Calculated properties

AuBa5Zn4 (space group P4/mmm) by r2SCAN meta-GGA => density 5.691 g/cm³, average distance from each atom to its closest neighbor 3.499 Å, cell parameter a 4.032 Å, c-axis lattice parameter 20.55 Å, average distance from the Au site to its 8 nearest neighbors 3.468 Å
GeN3Ta (space group P21/m) by r2SCAN meta-GGA => density 8.04 g/cm³, energy above the convex hull of competing phases 58 meV per atom, cohesive energy (E_coh) 5.94 eV per atom
a-Co59Fe30P11 by r2SCAN meta-GGA (remark: a learned potential made the glass; some cells are partly ordered) => density 8.08 g/cm³
La4Ni13 (space group R-3m) by r2SCAN meta-GGA => density 8.30 g/cm³, energy above the convex hull of competing phases 50 meV per atom, cohesive energy (E_coh) 4.69 eV per atom, N(E_F) 0.66 per eV per atom